Computed values

Task: estimate the AM05 result for trigonal SrMg2N2 [P-3m1] (ε_[1-100] = +0.75%, uniaxial).
Answer: strain energy 0.380 meV/atom and axial stress under uniaxial loading (tensile positive) 1.230 GPa

Task: estimate the r²SCAN+rVV10 result for Sr5CaTe6 [C2/m] (at 300 K).
Answer: wavenumber below which modes carry 50% of the heat in a polycrystal with 100 nm grains 61 1/cm and wavenumber below which modes carry 90% of the heat in a polycrystal with 100 nm grains 93 1/cm

Task: estimate the r2SCAN result for orthorhombic CaAg2Ga5 [Immm].
Answer: bare Drude plasma energy 5.22 eV, minimum unscreened ħω_p over polarizations 4.80 eV, lowest plasmon frequency 12.30 eV, plasmonic figure of merit −ε′/ε″ at 633 nm 0.51, solar absorptance of an opaque sample 30 % and luminous transmittance of a 10 nm thick film 14 %

Q: What does GLLB-SC give for rhombohedral GaBPAs [R3m] (+1.2% biaxial strain parallel to (0001))?
A: The calculated minimum direct energy gap is 1.495 eV.

Task: estimate the r²SCAN+rVV10 result for orthorhombic BaAuF [Cmcm].
Answer: unscreened plasma frequency 0.48 eV, rms band velocity at the Fermi level 2.10 ×10⁵ m/s, interconnect figure of merit ρλ 481 ×10⁻¹⁶ Ω m², lowest Drude plasma frequency 0.30 eV, maximum Drude plasma frequency 0.58 eV and ρ × λ (best axis) 360 ×10⁻¹⁶ Ω m²

Q: What does HSE06 give for Rh vacancy in delafossite AgRhO2 [R-3m]?
A: The transition level ε(0/-1) measured from the VBM is 1.23 eV, the transition level ε(0/-1) measured down from the CBM is 0.88 eV, the transition level ε(-1/-2) measured from the VBM is 1.47 eV, the transition level ε(-1/-2) measured down from the CBM is 0.64 eV, the transition level ε(-2/-3) measured from the VBM is 1.73 eV and the transition level ε(-2/-3) measured down from the CBM is 0.38 eV.

Q: What does r²SCAN+rVV10 give for cubic Pd2AgBi [Fm-3m]?
A: The density is 12.31 g/cm^3, the ΔE vs. competing phases is 10 meV/atom, the atomisation energy per atom is 3.86 eV/atom and the density of states at the Fermi level is 0.33 per eV per atom.

Task: estimate the r²SCAN+U result for CoB2O4 [C2/c].
Answer: largest atomic magnetic moment 2.62 Bohr magnetons, magnetisation μ_0M 0.00 T and energy of the lowest non-ferromagnetic order relative to the ferromagnetic state -6 meV per magnetic atom